We ran DFT-PBEsol on Al2Ga3P4Sb (Imm2) and found that its bulk modulus is 77 GPa.
We ran DFT (r2SCAN) on Ga4InAu (C2/m) and found that its resistivity times mean free path along worst axis is 15.7 ×10⁻¹⁶ Ω m².
When BaCO3 (100) on top of Na2O (111) is calculated with r2SCAN+rVV10 with HSE06 band edges, the valence offset (film less substrate) is -2.58 eV and the conduction offset (film less substrate) is 0.0920 eV.
When Ti2FeRh9 (P4/mmm) is calculated with DFT (r2SCAN), the net magnetic moment is 0.27 μB/atom.
When Nd2LiSi2 (P4/mbm) is calculated with DFT (r2SCAN), the site moments without 4f moments (Li) is 0.08 μB and the site moments without 4f moments (Nd) is 0.10 μB.
When ZnMgSb2O7 (C2) is calculated with DFT (r2SCAN), the formation energy is -1.70 eV/atom.
When Cs2CeI6 (Fm-3m) is calculated with hybrid DFT (HSE06), the calculated band gap is 1.79 eV.
When Zn3Pt2Ge2 (P63/mmc) is calculated with DFT (r2SCAN), the nearest neighbours (Pt–Zn) is 2.43 Å, the nearest neighbours (Zn–Zn) is 2.51 Å and the nearest neighbours (Pt–Ge) is 2.65 Å.
When SrTiTeO5 (P21/m) is calculated with DFT (r2SCAN), the volume is 13.6 Å³/atom.
When zirconium trisulfide (P21/m) (T = 600 K) is calculated with r2SCAN+rVV10, the lattice thermal conductivity is 5.5 W/(m K), the isotopically pure lattice thermal conductivity is 5.5 W/(m K), the lattice thermal conductivity in 100 nm grains is 3.8 W/(m K), the lattice thermal diffusivity is 2.8 mm²/s, the isochoric heat capacity is 1.92 MJ/(m³ K) and the heat capacity weighted anharmonic linewidth percent of frequency is 2.8.
We ran DFT (r2SCAN) on AgKS2O7 (P-1) and found that its hole mass (along a) is 1.1 m_e.
When Al3Ir2NiY3 (P-62m) is calculated with DFT (r2SCAN), the states at the Fermi level is 0.58 per eV per atom.
We ran r2SCAN+rVV10 on R-3c IrF3(10-14) on F-43m ZnSe(110) and found that its work of separation is 1.87 J/m², its shortest distance across is 1.93 Å and its interface dipole is 2.27 eV.
We ran r2SCAN+U on VSbF5 (C2/c) and found that its energy above hull is 135 meV/atom, its density is 4.17 g/cm³ and its formation energy with spin-orbit coupling is -2.633 eV/atom.
We ran DFT (r2SCAN) on Be5Fe (F-43m) and found that its electrons per atom (filled shells, Fe 3d) is 6.7 and its band centre from the Fermi level (filled shells, Fe 3d) is -2.40 eV.
We ran DFT (r2SCAN) on Sr5Zn2Al (I4/mcm) and found that its formation energy is -0.15 eV/atom.
When GeAsTe3 (P21/m) is calculated with hybrid DFT (HSE06), the calculated band gap with spin-orbit coupling is 0.00 eV.
When yttrium metaborate (P-1) is calculated with r2SCAN+rVV10, the density is 3.56 g/cm³, the energy above competing phases is 42 meV/atom and the cohesive energy is 7.01 eV/atom.
When Au5Ge (C2/m) is calculated with WC, the calculated band gap is 0.00 eV.
When Cd migration by the vacancy mechanism in MgO (rock-salt, on Mg's site, paired with a vacancy of Mg, charge -2) is calculated with RPA+ on HSE06's orbitals (remark: this method missed its lab check), the migration barrier (in all three dimensions) is 2.06 eV.
When GaMg3Ba2Ge4 (P-4m2) is calculated with DFT (r2SCAN), the mean interband ε2 from 800 to 2500 nm is 11.
We ran PBEsol, for the best-conducting or the mean polarisation on ScBa2As2 (Ibam) (wavelength: 633, thickness: 10) (remark: above a zero of ε1 at 0.87 eV that is too damped to count) and found that its energy of the lowest plasmon for the best-conducting or the mean polarisation is 9.74 eV.
We ran hybrid DFT (HSE06) on HfRb2Cl4Br2 (C2/m) and found that its volume is 32.6 Å³/atom.
We ran DFT (r2SCAN) on SnPd8Fe2 (C2/m) and found that its states at the Fermi level per eV per atom of its element (Fe 3d) is 0.85, its states at the Fermi level per eV per atom of its element (Pd 4d) is 0.29, its states at the Fermi level per eV per atom of its element (Sn 5s) is 0.087 and its states at the Fermi level per eV per atom of its element (Sn 5p) is 0.35.